Calculated properties

At the HSE06 level, Ag4SnGe (P1) shows a unit cell volume of 113.5 Å³ and a number of atoms in the cell of 6.
According to PBE, Y2Ge2O7 (C2/m) has a unit cell volume of 318.6 Å³ and a number of atoms in the cell of 22.
According to HISS, RuCuAl2 (R3m) has a unit cell volume (hexagonal axes) of 165.4 Å³ and a number of formula units Z of 3.
According to SCAN+rVV10, Bi2S2Te (I4/mmm) has a unit cell volume of 274.2 Å³ and a number of atoms in the cell of 10.
At the r2SCAN level, SrSi2 (P-3m1) shows a unit cell volume of 70.57 Å³ and a number of formula units Z of 1.
According to PET-OMat-S (machine-learned potential), W3SiC4 (P-43m) has a unit cell volume of 99.47 Å³ and a number of formula units Z of 1.
According to r2SCAN+SOC, SrPdZn2In (Imm2) has a unit cell volume (Z = 2) of 218.1 Å³.
At the r2SCAN level, Fr3Cs3H2Cl4 (C2/m) shows a unit cell volume (24 atoms) of 983.2 Å³.
At the r2SCAN+U level, Ba7PbW16O48 (C2/m) shows a unit cell volume of 2233 Å³ and a number of formula units Z of 2.
At the r2SCAN level, MgPtZn2 (I4/mmm) shows a unit cell volume of 117.4 Å³, a number of formula units Z of 2 and a volume per atom of 14.68 Å³.
According to r2SCAN, Bi2CuAgO4 (P-6m2) has a unit cell volume of 142.8 Å³ and a number of atoms in the cell of 8.
According to r2SCAN, GdTiO3 (Pnma) has a unit cell volume (20 atoms) of 234.8 Å³.